1. NaLi2AgI4 (Ama2, orthorhombic): r2SCAN+D3(BJ)-ATM ΔH_f -1.3 eV per atom
2. Zn2HfO4(201) (C2/m, monoclinic), outermost layer a half layer of O, subsurface a half layer of Hf, a half layer of O and Zn: r²SCAN theoretical electronic band gap of the surface 1.97 eV
3. melt-quenched amorphous O66.67Zr33.33, Li_Zr, arithmetic mean over sites: HSE06 (remark: this method missed its lab check; a learned potential made the glass) ε_vert(-2→-3) − E_VBM 2.87 eV, unrelaxed charge transition level, energy below E_CBM, -2 → -3 in the -2 geometry 2.33 eV
4. Ba3SrIn (C2/m): r²SCAN theoretical VBM–CBM gap 0.0 eV
5. AgCu3F6 (C2/m, monoclinic): r²SCAN (remark: may be too low, without LO-TO splitting) frequency of the highest phonon mode 487 cm-1
6. α-stannous oxide, F_O–Y_Sn pair: HSE06 (remark: F_O–Y_Sn(0) has rearranged away from the named sites) E_bind for E_F at the CBM (> 0 is attractive) 0.77 eV, E_bind for neutral defects (> 0 is attractive) 0.77 eV
7. Sr2Fe3O3Se2(100) (Pbam, orthorhombic), outermost layer Fe, subsurface O: r²SCAN displacement of surface iron atoms away from the middle of the slab -0.42 Å
8. NiRh4Ir (Cmc21): r²SCAN J_s 0.35 T, spin polarization at E_F -2 %
9. NaBaCoH6 (F-43m), +3.38% shear strain between [110] and [001]: PBEsol energy difference ΔE with respect to the unstrained lattice 0.582 meV per atom, shear stress component 0.465 GPa
10. Zr3GeO (Cmcm), Ge and Zr on each other's sites, charge: 0: r²SCAN antisite pair formation energy (nearby sites) 4.70 eV
11. CoTi7N8 (Fm-3m, cubic): r²SCAN (remark: the magnetic order is undecided) maximum on-site magnetic moment 2.09 μB, J_s 0.20 T, modulus of the electron spin polarization P(E_F) 34 %, E(lowest non-FM order) − E(FM) 2 meV per magnetic atom
12. YPd3In2 (P-3m1, trigonal): r²SCAN Bader partial charge averaged over Y sites 1.73 e, Bader partial charge averaged over Pd sites -0.85 e, Bader partial charge averaged over In sites 0.40 e